Zr5C4N [Immm]; r2SCAN+D3(BJ)-ATM; conventional cell volume 255.9 Å³; number of atoms in the cell 20; volume per atom 12.79 Å³
Tb2Mn3Si5 [P4/mnc]; r²SCAN; conventional cell volume 623.6 Å³; number of formula units Z 4
MoFe3Si6 [P-4c2]; r²SCAN; conventional cell volume (20 atoms) 257.0 Å³
CuAlGaTe4 [P222]; SevenNet-0 (machine-learned potential); conventional cell volume (7 atoms) 212.5 Å³